Simulation summary

ordered CdTe0.5S0.5 (space group R3m) was studied in r²SCAN+rVV10, where its phonon entropy Sph(50 K) equals 18.4 J/(mol K), its phonon entropy Sph(100 K) equals 38.4 J/(mol K), its phonon entropy Sph(200 K) equals 67.0 J/(mol K), its phonon entropy Sph(298 K) equals 85.6 J/(mol K), its phonon entropy Sph(600 K) equals 119.6 J/(mol K) and its phonon entropy Sph(1000 K) equals 145.0 J/(mol K).